We ran GGA-PBEsol on tetragonal KAlSiO4 [I-4, tetragonal] (+3.6% biaxial strain in the (110) plane, other dimensions held) and found that its static k value is 7. When Rb4La3CeSe8 [R-3m] (at 600 K) is calculated with r2SCAN+rVV10, the median phonon MFP for thermal transport is 8.7 nm, the median group velocity vg of the heat carriers is 1.8 km/s and the median lifetime of the phonons responsible for heat conduction is 4.4 ps. When tetragonal Cr5B3 [I4/mcm, tetragonal] is calculated with PBE+D3, the ΔHf is -0.5 eV atom⁻¹. When it is measured, the formation enthalpy is -248.9 kJ/mol (tetragonal, 298 K). When a praseodymium vacancy in tetragonal PrOBr (praseodymium oxybromide) [P4/nmm, tetragonal] is calculated with r2SCAN+rVV10 with HSE06 band edges (remark: 4f levels left out), the (3+/2+) CTL above the VBM is 0.56 eV, the (3+/2+) CTL below the CBM is 4.96 eV, the (2+/+) CTL above the VBM is 1.17 eV, the (2+/+) CTL below the CBM is 4.36 eV, the (+/2−) CTL above the VBM is 1.48 eV and the (+/2−) CTL below the CBM is 4.05 eV. We ran r²SCAN on Ca3Pa2PuP6 [C2/m] and found that its PDOS(EF) of calcium 3d orbitals per eV per atom of Ca is 0.27, its PDOS(EF) of protactinium 6d orbitals per eV per atom of Pa is 0.41, its PDOS(EF) of protactinium 5f orbitals per eV per atom of Pa is 1.57, its PDOS(EF) of plutonium 6d orbitals per eV per atom of Pu is 0.56, its PDOS(EF) of plutonium 5f orbitals per eV per atom of Pu is 0.91 and its PDOS(EF) of phosphorus 3p orbitals per eV per atom of P is 0.039. We ran r2SCAN+U on a statistically disordered mixed crystal of LaV0.125Sc0.875O3 [Pnma, orthorhombic] and found that its ΔHf is -3.8 eV atom⁻¹. When orthorhombic PbTa2O6 (lead metatantalate) [Pnma, orthorhombic] is calculated with HSE, the theoretical band-gap energy is 3.9 eV. When monoclinic LaSc3S6 [P2_1/m, monoclinic] is calculated with r2SCAN + spin-orbit coupling (remark: The undoped crystal's own electrons and holes change the coefficient by 10 μV/K or more up to 10¹⁸ per cm³ at 900 K, and the second set's often at heavier doping and lower temperature too. Those values hang on the gap, and on giving electrons and holes the same relaxation time. r2SCAN usually makes a gap too narrow. HSE06 gives these bands a gap of 1.45 eV), the Seebeck coefficient S of the undoped material in its most conductive direction at 600 K is 595 μV K⁻¹, the Seebeck coefficient S of the undoped material in its most conductive direction at 900 K is -244 μV K⁻¹, the undoped Seebeck coefficient along the second-best conducting direction at 600 K is -321 μV K⁻¹, the undoped Seebeck coefficient along the second-best conducting direction at 900 K is 392 μV K⁻¹, the intrinsic thermopower along the third most conductive direction at 600 K is -112 μV K⁻¹ and the intrinsic thermopower along the third most conductive direction at 900 K is -27 μV K⁻¹. We ran r2SCAN + spin-orbit coupling on p-type conduction in beta-YF3-type samarium(III) fluoride (remark: The holes are so heavy that they may hop rather than move in bands, which the calculation assumes) and found that its Seebeck coefficient S at T = 900 K and doping concentration 1e+18 cm⁻³ is 932 μV K⁻¹, its Seebeck coefficient S at T = 900 K and doping concentration 1e+19 cm⁻³ is 734 μV K⁻¹, its Seebeck coefficient S at T = 900 K and doping concentration 1e+20 cm⁻³ is 536 μV K⁻¹ and its Seebeck coefficient S at T = 900 K and doping concentration 1e+21 cm⁻³ is 338 μV K⁻¹. When GdSbAt6 [C2] is calculated with r2SCAN+rVV10, the EFG tensor eigenvalue Vzz for Gd is 0.52 ×10²¹ V/m², the EFG asymmetry parameter η at the Gd site is 0.37, the abs(CQ) for Gd is 16.1 MHz, the highest Gd NQR frequency is 8.22 MHz, the EFG tensor eigenvalue Vzz for Sb is -1.54 ×10²¹ V/m² and the EFG asymmetry parameter η at the Sb site is 0.37. We ran r2SCAN+rVV10 on monoclinic C8H10 [P2_1/c, monoclinic] and found that its C11 is 16.9 GPa, its C12 is 6.6 GPa, its C13 is 5.1 GPa, its C22 is 15.0 GPa, its C23 is 4.9 GPa and its C33 is 26.4 GPa. We ran r²SCAN on orthorhombic NaLiBeF4 [Pnma, orthorhombic] and found that its specific heat at constant volume at 298 K is 1.17 J/(g K). When rhombohedral Ba3Te [R-3m, rhombohedral] is calculated with r2SCAN+rVV10, the PDOS(EF) of barium 5d orbitals per eV per atom of Ba is 0.99, the PDOS(EF) of tellurium 5s orbitals per eV per atom of Te is 0.013 and the PDOS(EF) of tellurium 5p orbitals per eV per atom of Te is 0.062. When rhombohedral Y2CSe [R3m, rhombohedral] is calculated with r²SCAN, the vibrational free energy F_vib at T = 50 K is 40 meV atom⁻¹, the vibrational free energy F_vib at T = 100 K is 37 meV atom⁻¹, the vibrational free energy F_vib at T = 200 K is 22 meV atom⁻¹, the vibrational free energy F_vib at T = 298 K is -3 meV atom⁻¹, the vibrational free energy F_vib at T = 600 K is -120 meV atom⁻¹ and the vibrational free energy F_vib at T = 1000 K is -335 meV atom⁻¹. We ran r²SCAN on tetragonal Hf2TaSn [P4/mmm, tetragonal] and found that its unscreened free-carrier plasma energy ħω_p is 3.93 eV, its first (lowest) plasmon energy is 18.36 eV, its absorptance averaged over the solar spectrum in the opaque limit is 47 %, its visible light transmittance of a 10 nm film is 26 %, its width of the hyperbolic frequency range is 0.00 eV and its mean imaginary part of the interband dielectric function from 800 to 2500 nm is 29. When monoclinic CsC2N5 [C2/c, monoclinic] is calculated with r²SCAN, the E_above_hull is 246 meV atom⁻¹, the cohesive energy is 4.93 eV atom⁻¹ and the density is 2.72 g/cm3. When p-type conduction in alpha-tin [Fd-3m, cubic] is calculated with HSE06 + spin-orbit coupling, the Seebeck coefficient S at T = 300 K and doping concentration 1e+18 cm⁻³ is -96 μV K⁻¹, the Seebeck coefficient S at T = 300 K and doping concentration 1e+19 cm⁻³ is 120 μV K⁻¹ and the Seebeck coefficient S at T = 300 K and doping concentration 1e+20 cm⁻³ is 57 μV K⁻¹. When BaMg2Sb2 [P-3m1] is calculated with r2SCAN + spin-orbit coupling, the SO split-off energy is 0.64 eV, the VB spin splitting is 0.00 meV, the valence-band spin-splitting coefficient α is 0.00 eV Å, the conduction-electron spin splitting is 0.00 meV and the conduction-band spin-splitting constant α is 0.00 eV Å. We ran HSE on RbCsCd2As2 [P-3m1] (on the lattice of RbCsZn2As2) and found that its lowest zone-center optical phonon frequency (negative if imaginary) is 16.54 cm^-1. We ran r2SCAN+rVV10, against HSE06's band edges on Ag on Ba's site in Ba3TaAs3O [Pnma] and found that its depth of the deepest CTL from the closest band edge is 0.13 eV and its EA − EV for Ag is 0.13 eV. We ran r²SCAN on Ca2Mg3Pt2Ga [Cm] and found that its EFG tensor eigenvalue Vzz for Ga is 3.65 ×10²¹ V/m², its EFG asymmetry parameter η at the Ga site is 0.78, its abs(CQ) for Ga is 15.1 MHz and its highest Ga NQR frequency is 8.28 MHz. We ran r²SCAN on YSc2S3 [Immm] and found that its real part of the dielectric function at 633 nm is -5.9 and its ε2 at 633 nm is 2.2. When F on S's site in SrCuScS3 [Cmcm] (site 8f at 0 0.37 0.56, in the growth that favours it most) is calculated with r2SCAN with HSE06 band edges, the defect formation energy at the valence band maximum (q = +1) is 0.43 eV, the defect formation energy at the valence band maximum (q = 0) is 2.28 eV and the defect formation energy at the valence band maximum (q = -1) is 4.83 eV. When cubic VMoZn4 [F-43m, cubic] is calculated with r²SCAN, the g(EF) is 0.38 per eV per atom. We ran r²SCAN on tetragonal Ca2PdPt4Ge3 [P-4m2, tetragonal] and found that its CIELAB lightness L* is 79, its color coordinate a* is 1, its b* is 8 and its C* is 8. When melt-quenched amorphous AlSiOx (Al:Si = 78:22) is calculated with r2SCAN with HSE06's shift (remark: a learned potential made the glass), the theoretical Tauc band gap is 5.908 eV and the index of refraction at 633 nm is 1.642. We ran r²SCAN on SnPb2SiO8 [Cmmm] and found that its lowest zone-center optical phonon frequency (negative if imaginary) is 62.09 cm^-1, its orientation-averaged phonon thermal conductivity at 300 K is 12.62 W/m-K and its average lattice thermal conductivity of the isotopically pure crystal at 300 K is 12.69 W/m-K. When monoclinic KMgPu2Cl8 [P2/m, monoclinic] is calculated with HSE, the theoretical min. direct gap is 0.10 eV. When La4Ga2Si3Ge3 [C2] is calculated with r²SCAN, the a is 6.247 Å, the b-axis lattice constant is 14.13 Å, the lattice parameter c is 6.245 Å, the density is 6.011 g/cm3, the average nearest-neighbour interatomic distance is 2.647 Å and the ∠(a, c) of the conventional cell is 91.31 °. We ran GGA-PBEsol on trigonal Ta2WMoN4 [P3m1, trigonal] and found that its near-Fermi-level density of states (DOS, window half-width ≈ 0.4 eV) is 0.302 states/eV per atom. When cinnabar-type HgSe [P3221] (+3% biaxial strain in the (11-20) plane, other dimensions held) is calculated with r2SCAN+D3(BJ), the lowest zone-center optical phonon frequency (negative if imaginary) is 28.83 cm^-1. When ZnNb2Se4 [C2/m] is calculated with r²SCAN, the Zn 3d electron count per atom (filled states) is 10, the DOS-weighted average of E − EF over occupied Zn 3d states is -7.69 eV, the Nb 4d electron count per atom (filled states) is 4.2, the DOS-weighted average of E − EF over occupied Nb 4d states is -2.64 eV, the Se 4p electron count per atom (filled states) is 4.5 and the DOS-weighted average of E − EF over occupied Se 4p states is -3.57 eV.